Calculated properties

DFT-r2SCAN run on Rb2PbF6 (Fm-3m) finished: r2SCAN electronic dielectric constant = 2.16
DFT-r2SCAN run on Rb2BrCl5 (R-3m) finished: r2SCAN electronic dielectric constant = 3.29
DFT-r2SCAN run on Pb2ThO4 (I4/mmm) finished: r2SCAN electronic dielectric constant = 5.51
DFT-r2SCAN run on CsAgO (Cmcm) finished: r2SCAN electronic dielectric constant = 3.53
DFT-r2SCAN run on K2SiF6 (P-3m1) finished: r2SCAN electronic dielectric constant = 1.91
DFT-r2SCAN run on Cs2AgAlP2 (Ibam) finished: r2SCAN electronic dielectric constant = 7.25
DFT-r2SCAN run on Ag2HgSnS4 (I-4) finished: r2SCAN electronic dielectric constant = 8.42
DFT-r2SCAN run on Zn2Sb3Br (C2/c) finished: r2SCAN electronic dielectric constant = 10.21